Calculated properties

Compound & Space group & Functional & Harmonic heat capacity at 298 K by a learned potential [J/(mol K)] \\
\hline
Sc3S4 & C2/m & a learned potential, harmonic, at constant volume, on a structure that the potential relaxed and DFT didn't & 154.7 \\
triclinic barium pyroarsenate (Ba2As2O7) & P-1 & a learned potential, harmonic, at constant volume, on a structure that the potential relaxed and DFT didn't & 207 \\
orthorhombic Zn2AlO2(AsO4) & Aem2 & PET-MAD, harmonic, at constant volume, on a structure that the potential relaxed and DFT didn't & 182 \\
hexagonal Cu2CoSe3 & P63/mmc & PET-MAD, harmonic, at constant volume, on a structure that the potential relaxed and DFT didn't & 140.4 \\